First-principles data

r²SCAN run on Zn4SrGe2 (061) surface (space group Cmmm) finished: work function = 3.19 eV
r²SCAN+rVV10 run on Ag3MgSr2Sb4 (space group P-4m2), Sb-121 Moessbauer spectrometry finished: mean isomer shift against InSb = -0.06 mm/s
r²SCAN run on Ti2HfN2 (space group C2/m) finished: energy of formation = -1.58 eV per atom
r²SCAN run on Ti3RhTe6 (space group R-3) finished: unscreened plasma energy of free electrons = 2.36 eV, least unscreened plasma energy over polarisations = 2.22 eV, lowest plasmon = 18.18 eV, sunlight absorbed by an opaque piece = 52 %, daylight through a 10 nm film = 34 %, width of hyperbolic range = 0.00 eV
HSE run on FeC4PH12Br4 (space group F-43m) finished: computed least direct gap = 3.30 eV
MACE-MPA-0 (machine-learned potential) run on CaLa2ZrO6 (space group R-3) finished: shear modulus (Hill average) = 52.28 GPa, Young's modulus (Hill average) = 130.3 GPa, elastic constant C11 = 202.8 GPa, elastic constant C12 = 86.74 GPa, elastic constant C13 = 31.52 GPa, elastic constant C33 = 115.7 GPa
r²SCAN with HSE06 band edges run on chalcopyrite BeSiN2, H interstitial (H_i) finished: transition level above valence band (+1/-1) = 3.75 eV, transition level below conduction band (+1/-1) = 1.12 eV
r²SCAN with HSE06 band edges run on WMg3N4 (space group Pmn21), Al substitutional on Mg (AlMg), 4b site (0.25, 0.33, 0.5) (remark: further charges may be stable) finished: unpaired electrons (charge +1) = 0.00, unpaired electrons (charge 0) = 1
r²SCAN run on ZnPt2NiSc2 (space group Ibam) finished: plasma frequency = 3.19 eV, rms Fermi velocity = 4.31 ×10⁵ m/s, resistivity times mean free path = 22.7 ×10⁻¹⁶ Ω m², lowest plasma frequency = 2.14 eV, highest plasma frequency = 3.76 eV, resistivity times mean free path along best axis = 17.6 ×10⁻¹⁶ Ω m²
r²SCAN+rVV10 run on cubic NiSi2(110) with a tetragonal HfSiO4(101) overlayer (remark: this method missed its lab check) finished: static permittivity of the film's bulk crystal along the normal = 11.4, electronic permittivity of the film's bulk crystal along the normal = 3.77
r²SCAN run on K3Sc(BO3)2 (space group P-3m1) finished: nearest neighbours (B–O) = 1.38 Å, nearest neighbours (Sc–O) = 2.13 Å, nearest neighbours (K–O) = 2.69 Å
r²SCAN run on Fe2PbCl6 (space group P-31m) finished: density of states within about 0.2 eV of the Fermi level = 1.046 states/eV per atom, spin polarisation near the Fermi level = -100 %, largest spin moment on one atom = 3.606 μB
r²SCAN with HSE06's shift run on amorphous 63.8SiO2-28.1ZnO-8.1B2O3 (mol%) (remark: a learned potential made the glass) finished: computed Tauc gap = 5.137 eV, refractive index at 633 nm = 1.538
r²SCAN+U run on La2NiRuO6 (space group P21/c) finished: hole mass (at 14° from c) = 2.0 m_e, hole mass (at 14° from the normal to the bc plane) = 5.3 m_e, hole mass (along b) = 7.4 m_e
r²SCAN+rVV10 run on amorphous 89HfO2-4.7Lu2O3-6.3SrO (mol%) (remark: a learned potential made the glass) finished: harmonic heat capacity (100 K) = 0.120 J/(g K), harmonic heat capacity (150 K) = 0.175 J/(g K), harmonic heat capacity (200 K) = 0.218 J/(g K), harmonic heat capacity (250 K) = 0.250 J/(g K), harmonic heat capacity (300 K) = 0.273 J/(g K), harmonic heat capacity (400 K) = 0.303 J/(g K)
r²SCAN run on Al2Y2La (space group P4/mbm) finished: reflectance (450 nm) = 48 %, reflectance (550 nm) = 48 %, reflectance (633 nm) = 51 %, reflectance (650 nm) = 53 %